According to r2SCAN, tetragonal CsGa₃ (space group I4̄m2) has an electron effective mass of 0.21 electron masses.
At the r²SCAN+rVV10 level, TlAgTeCl6 (space group P312) shows an electron effective mass of 1.20 electron masses.
At the r2SCAN level, TiTa(PO4)3 (space group R3c) shows an electron effective mass of 7.80 electron masses.
At the r²SCAN+rVV10 level, monoclinic Rb₃Zr₂P₅S₁₈ (space group Cc) shows an electron effective mass of 2.70 electron masses.
At the rev-vdW-DF2 level, rhombohedral Ge₂BiNbO₆ (space group R3) shows an electron effective mass of 3.11 electron masses.
According to r2SCAN, tetragonal K₂PdH₄ (space group I4/mmm) has an electron effective mass of 0.85 electron masses.
According to HSE06+D3(BJ), triclinic C₁₂H₁₂F₄CuN₂ (space group P1̄) (remark: doubtful) has an electron effective mass of 1.83 electron masses.
At the r²SCAN+rVV10 level, Sr2PaS4 (space group Pbam) shows an electron effective mass of 5.70 electron masses.